Computed values

r2SCAN meta-GGA gives a neutral vacancy on the oxygen sublattice (V_O) in rhombohedral cadmium monoxide (CdO) in R3m (site 3a at 0 0 0.53, O-rich) a formation energy of 2.45 eV.
r2SCAN+rVV10 gives trigonal GaGeAsSe in P3m1 (at 600 K) a lattice thermal conductivity (a) of 12 W/(m K), a lattice thermal conductivity (b) of 12 W/(m K) and a lattice thermal conductivity (c) of 1.1 W/(m K).